Computed values

- CuP [Cmcm]: r²SCAN states at the Fermi level 0.29 per eV per atom
- Sc5CS4 [I4/m]: r²SCAN states at the Fermi level 0.44 per eV per atom
- ZnRhTi2 [P4/mmm, tetragonal]: r²SCAN states at the Fermi level 0.76 per eV per atom
- Zn5Ir2Ba [Immm, orthorhombic]: r²SCAN states at the Fermi level 0.41 per eV per atom
- Mn2La4As5 [P-3m1, trigonal]: r²SCAN+rVV10 states at the Fermi level 0.30 per eV per atom
- RhRuMnSi [F-43m, cubic]: r²SCAN states at the Fermi level 0.34 per eV per atom
- Fe8TiSc3 [R3m, rhombohedral]: r²SCAN states at the Fermi level 0.25 per eV per atom
- Y4PS3 [I4/mmm]: r²SCAN states at the Fermi level 0.37 per eV per atom